Calculated properties

Sn$_{5}$Se$_{7}$ (space group C2/m); r²SCAN+rVV10 (remark: may be too low, without LO-TO splitting); highest lattice vibrational frequency 203 cm-1
C8H18N2O12Se2V2 (space group P-1); r²SCAN+U+rVV10; average QTAIM charge of N -1.09 e; average QTAIM charge of H 0.14 e; average QTAIM charge of V 2.15 e; average QTAIM charge of C 0.61 e; average QTAIM charge of O -1.14 e; average QTAIM charge of Se 2.09 e
K2RbH3 (space group No. 164); r²SCAN; computed min. direct gap 3.63 eV
ZrGeTe$_{3}$Se (space group Cmc2$_{1}$); HSE06 + spin-orbit coupling; conductivity-to-relaxation-time ratio (undoped, a direction, 600 K) 0.0017 ×10¹⁸ per Ω m s; conductivity-to-relaxation-time ratio (undoped, a direction, 900 K) 0.049 ×10¹⁸ per Ω m s; σ$_{b}$/τ (undoped, 600 K) 0.00094 ×10¹⁸ per Ω m s; σ$_{b}$/τ (undoped, 900 K) 0.023 ×10¹⁸ per Ω m s; undoped conductivity σ along lattice vector c divided by scattering time τ at 600 K 0.0014 ×10¹⁸ per Ω m s; undoped conductivity σ along lattice vector c divided by scattering time τ at 900 K 0.033 ×10¹⁸ per Ω m s